Calculations on TaNbAg (space group P4/nmm) with PET-MAD-S 1.6 (machine-learned potential) yield a min. optical phonon freq. at Γ (imag. as negative) of 66.07 cm-1. Calculations on orthorhombic GaMg2PN4 (space group Pmn21, #31) (+1.6% biaxial strain in (001), no Poisson relaxation) with DFT (r2SCAN) yield a min. optical phonon freq. at Γ (imag. as negative) of 155.6 cm-1, a ⟨ε_∞⟩ of 4.428 and a static refractive index n(0) averaged over directions of 2.104. With AM05, we obtain for rhombohedral AlNaS2 (space group R-3m, #166) a min. optical phonon freq. at Γ (imag. as negative) of -102.3 cm-1. With DFT (PBEsol), we obtain for tetragonal LiK5O2Po (space group P4/mmm, #123) a min. optical phonon freq. at Γ (imag. as negative) of 67.82 cm-1. Calculations on Ga2PSb (space group R3m) (+2.4% biaxial strain in the (0001) plane) with BEEF-vdW yield a min. optical phonon freq. at Γ (imag. as negative) of 28.98 cm-1. Calculations on rhombohedral Mg2SSe (space group R-3m, #166) ((0001) biaxial strain, ε = +0.5%) with DFT (r2SCAN) yield a min. optical phonon freq. at Γ (imag. as negative) of 135.6 cm-1, a direction-averaged lattice contribution to the thermal conductivity at 300 K of 5.306 W m⁻¹ K⁻¹, a κ_L perpendicular to c at 300 K of 5.332 W m⁻¹ K⁻¹, a phonon thermal conductivity along the c-axis at 300 K of 5.253 W m⁻¹ K⁻¹ and an average lattice thermal conductivity of the isotopically pure crystal at 300 K of 5.447 W m⁻¹ K⁻¹. With MACE-MPA-0 (machine-learned potential), we obtain for monoclinic GeSi5 (space group C2/m, #12) a min. optical phonon freq. at Γ (imag. as negative) of 92.23 cm-1. With r2SCAN+D3(BJ), we obtain for tetragonal Bi2O2BrI (space group P4mm, #99) a min. optical phonon freq. at Γ (imag. as negative) of 50.68 cm-1.